Q: What does r2SCAN give for BaSrAgGe3 (Fmmm)?
A: The Ba-site Vzz is 2.89 ×10²¹ V/m², the ηQ(Ba) is 0.18, the size of the Ba NMR quadrupolar coupling CQ is 16.5 MHz, the highest-frequency Ba NQR line is 8.28 MHz, the Sr-site Vzz is 0.65 ×10²¹ V/m² and the ηQ(Sr) is 0.38.

Task: estimate the r2SCAN result for VFeZn2 (I4/mmm).
Answer: V-site Vzz -2.04 ×10²¹ V/m², ηQ(V) 0.00, size of the V NMR quadrupolar coupling CQ 2.57 MHz, highest-frequency V NQR line 0.550 MHz, Fe-site Vzz 1.98 ×10²¹ V/m² and ηQ(Fe) 0.00

Task: estimate the r2SCAN result for Hg4OF6 (P63mc).
Answer: O-site Vzz 1.97 ×10²¹ V/m², ηQ(O) 0.00, size of the O NMR quadrupolar coupling CQ 1.22 MHz and highest-frequency O NQR line 0.366 MHz

Q: What does r2SCAN give for Ca6AgIn3 (P21/m)?
A: The Ag-site Vzz is 4.16 ×10²¹ V/m² and the ηQ(Ag) is 0.36.